Computed values

- LaPdAl (P-6m2): PBEsol direction-averaged ρλ 11.53 10⁻¹⁶ Ω m², resistivity–mean free path product in the basal plane 11.67 10⁻¹⁶ Ω m², c-axis resistivity scaling figure of merit (ρ0λ) 11.25 10⁻¹⁶ Ω m², Hill-averaged Poisson ratio 0.435
- AuSbSn₂ (#160): PBEsol direction-averaged ρλ 10.34 10⁻¹⁶ Ω m², resistivity–mean free path product in the basal plane 14.76 10⁻¹⁶ Ω m², c-axis resistivity scaling figure of merit (ρ0λ) 6.464 10⁻¹⁶ Ω m², Hill-averaged Poisson ratio 0.399, longitudinal wave velocity of the polycrystalline aggregate 3.081 km s⁻¹, vt (polycrystal) 1.265 km s⁻¹